compound & space group & method & unit cell volume (Z = 2) [Å³] & volume per atom [Å³] \\
\hline
LaOsH6 & P-1 & r2SCAN & 154.6 & 9.660 \\